We ran CCSD(T) embedded in RPA+ on F interstitial migration in zinc blende boron nitride (charge state -1) (remark: r2SCAN's barrier changed by -0.42 eV from the smaller supercell to the larger, so it may not be converged in the cell's size; r2SCAN's value in the smaller cell, where this and the later corrections are taken, differs from the larger cell's by 0.39 eV; this method missed its lab check) and found that its ΔE$_m$ for three-dimensional migration is 1.15 eV.
When vacancy-mediated Ga diffusion on the Au sublattice in fcc gold is calculated with DFT (r2SCAN), the ΔE$_m$ for 3D migration is 0.31 eV, the Q$_d$ is 0.61 eV, the monovacancy formation energy is 0.46 eV and the vacancy–solute binding energy (positive values indicate attraction) is 0.16 eV.
When Be migration by the interstitial mechanism in Si [Fd-3m] (diamond-cubic, charge +2) is calculated with DFT (r2SCAN) (remark: The lowest form's or the saddle's largest moves, in the smaller cell and then in HSE06, add up to over 0.8 Å, so HSE06's value is less sure), the ΔE$_m$ for 3D migration is 0.04 eV.
When O interstitial migration in ordered zinc blende GeSi (charge state 0) is calculated with DFT (r2SCAN) (remark: The final single points moved r2SCAN's barrier by -0.16 eV, so it depends on the k-points, or on which electronic state a run finds), the ΔE$_m$ for three-dimensional migration is 2.07 eV.